First-principles data

According to r2SCAN, CuZnGa3 in P-1 has an E_above_hull of 48 meV per atom, a cohesive energy (E_coh) of 2.79 eV per atom, a DOS(E_F) of 0.22 per eV per atom, a Sommerfeld constant without mass enhancement of 2.55 mJ/(mol K²) and a D_calc of 6.43 g/cm3.

At the r2SCAN level, Sr2GaSi2 in C2/m shows an E_above_hull of 70 meV per atom, a cohesive energy (E_coh) of 3.63 eV per atom, a DOS(E_F) of 0.36 per eV per atom, a Sommerfeld constant without mass enhancement of 4.20 mJ/(mol K²) and a D_calc of 3.90 g/cm3.

At the r2SCAN+rVV10 level, monoclinic NpCs5O5 in C2/m shows an E_above_hull of 8 meV per atom, a cohesive energy (E_coh) of 4.24 eV per atom, a DOS(E_F) of 0.05 per eV per atom, a Sommerfeld constant without mass enhancement of 1.3 mJ/(mol K²), a D_calc of 4.93 g/cm3 and a formation energy with SOC of -2.173 eV per atom.

According to r2SCAN+rVV10, La5Sn2P2 in Cmce has an E_above_hull of 75 meV per atom, a cohesive energy (E_coh) of 5.14 eV per atom, a DOS(E_F) of 0.74 per eV per atom, a Sommerfeld constant without mass enhancement of 15.66 mJ/(mol K²), a D_calc of 6.28 g/cm3 and a formation energy with SOC of -1.238 eV per atom.

According to r2SCAN+rVV10, orthorhombic Hg3Te2Se in Imm2 has an E_above_hull of 14 meV per atom, a cohesive energy (E_coh) of 1.83 eV per atom, a DOS(E_F) of 0.006 per eV per atom, a Sommerfeld constant without mass enhancement of 0.078 mJ/(mol K²), a D_calc of 7.91 g/cm3 and a formation energy with SOC of -0.195 eV per atom.

According to r2SCAN, Ce2HfZrN4 in P2/m has an E_above_hull of 0.0 meV per atom, a cohesive energy (E_coh) of 6.76 eV per atom, a DOS(E_F) of 0.51 per eV per atom, a Sommerfeld constant without mass enhancement of 9.60 mJ/(mol K²), a D_calc of 9.22 g/cm3 and a formation energy with SOC of -1.867 eV per atom.

At the PBEsol+DMFT level, Zr3Ru2Fe in P4/mmm (at 12 GPa) shows an electronic heat capacity coefficient of 8.346 mJ/(mol K²).

At the PET-MAD, harmonic, at constant volume, on a structure that the potential relaxed and DFT didn't level, orthorhombic ZrSi6 in Cmcm shows a harmonic heat capacity at 298 K by a learned potential of 144.2 J/(mol K).

At the r2SCAN level, rhombohedral AmLiSe2 in R-3m shows an E_above_hull of 14 meV per atom, a cohesive energy (E_coh) of 3.91 eV per atom, a DOS(E_F) of 0.64 per eV per atom, a Sommerfeld constant without mass enhancement of 6.08 mJ/(mol K²), a D_calc of 7.00 g/cm3 and a formation energy with SOC of -1.714 eV per atom.

At the PBEsol+DMFT level, tetragonal Cu3CoSc4 in P4/mmm (-1.2% biaxial strain in the (001) plane) shows an electronic heat capacity coefficient of 17.968 mJ/(mol K²).

According to PBEsol+DMFT, orthorhombic Ga2PdPtZr2 in Amm2 has an electronic heat capacity coefficient of 8.118 mJ/(mol K²).

At the r2SCAN level, magnesium scandium sulfide thiospinel (MgSc2S4) shows a phonon entropy at 50 K of 10.5 J/(mol K), a phonon entropy at 100 K of 44.8 J/(mol K), a phonon entropy at 200 K of 121.1 J/(mol K), a phonon entropy at 298 K of 179.9 J/(mol K), a phonon entropy at 600 K of 294.7 J/(mol K) and a phonon entropy at 1000 K of 382.2 J/(mol K).

According to r2SCAN, monoclinic W2Ta in C2/m has an E_above_hull of 24 meV per atom, a cohesive energy (E_coh) of 8.06 eV per atom, a DOS(E_F) of 0.39 per eV per atom, a Sommerfeld constant without mass enhancement of 2.76 mJ/(mol K²), a D_calc of 18.43 g/cm3 and a formation energy with SOC of -0.093 eV per atom.

According to r2SCAN, tetragonal RuSmGe in P4/nmm has an E_above_hull of 33 meV per atom, a DOS(E_F) of 0.70 per eV per atom, a Sommerfeld constant without mass enhancement of 4.95 mJ/(mol K²) and a D_calc of 8.71 g/cm3.

At the r2SCAN level, rhombohedral Ni9MgCa2 in R-3m shows an E_above_hull of 56 meV per atom, a cohesive energy (E_coh) of 4.04 eV per atom, a DOS(E_F) of 0.71 per eV per atom, a Sommerfeld constant without mass enhancement of 20.0 mJ/(mol K²) and a D_calc of 6.39 g/cm3.

According to r2SCAN+U, rhombohedral NiZnSr3O6 in R-3c has a C_v(50 K) of 35 J/(mol K), a C_v(100 K) of 101 J/(mol K), a C_v(200 K) of 185 J/(mol K), a C_v(298 K) of 224 J/(mol K), a C_v(600 K) of 260 J/(mol K) and a C_v(1000 K) of 268 J/(mol K).

According to PBEsol+DMFT, a (110)-oriented surface of tetragonal Zn3NbTi2 in P4/mmm (6.0 Å film) (remark: doubtful: the k-mesh, or the interpolation on it, may be too coarse) has an electronic heat capacity coefficient of 35.628 mJ/(mol K²).

At the PBEsol+DMFT level, orthorhombic RuLaC2 in Cmcm shows an electronic heat capacity coefficient of 6.124 mJ/(mol K²).

At the r2SCAN level, junitoite (CaZn2Si2O7·H2O) shows a phonon entropy at 50 K of 15 J/(mol K), a phonon entropy at 100 K of 60 J/(mol K), a phonon entropy at 200 K of 159 J/(mol K), a phonon entropy at 298 K of 244 J/(mol K), a phonon entropy at 600 K of 441 J/(mol K) and a phonon entropy at 1000 K of 609 J/(mol K).

According to PET-OMAD-S (machine-learned potential), tetragonal ZrOSe in P4/nmm has a wavenumber of the lowest-lying optical phonon at the Brillouin zone centre (negative if imaginary) of 144.9 cm-1, a mean linear expansion coefficient α at 300 K of 8.327 ppm/K, a linear thermal expansivity normal to the c-axis at 300 K of 6.771 ppm/K, a c-axis coefficient of thermal expansion (CTE) at 300 K of 11.44 ppm/K, a Grüneisen γ(300 K) of 1.579 and a C_P(T = 300 K) of 64.83 J/(mol K).

In the lab, MnB (Pnma) shows a Sommerfeld coefficient of 5.48 mJ/(mol K²). According to PBEsol+DMFT, CrB-type manganese monoboride (MnB) has an electronic heat capacity coefficient of 24.30 mJ/(mol K²).

At the PBEsol level, rhombohedral Pt3PdAs8 in R-3 shows a mean linear expansion coefficient α at 300 K of 7.317 ppm/K, a Grüneisen γ(300 K) of 1.518, a C_P(T = 300 K) of 280.9 J/(mol K) and an entropy at 298.15 K of 359.2 J/(mol K).

At the r2SCAN level, rhombohedral ordered Ga0.5Al0.5P in R3m shows a volume V at T = 300 K of 20.56 Å³/atom, a ρ(300 K) of 3.20 g/cm3, a bulk modulus without zero-point or thermal effects of 89 GPa, a 0 K bulk modulus of 88 GPa, a 300 K bulk modulus of 87 GPa and a constant-pressure heat capacity at 300 K of 42.4 J/(mol K).

According to r2SCAN+U, LaCu3Pd4O12 in Im-3 has an E_above_hull of 0.0 meV per atom, a DOS(E_F) of 0.24 per eV per atom, a Sommerfeld constant without mass enhancement of 11.2 mJ/(mol K²) and a D_calc of 7.34 g/cm3.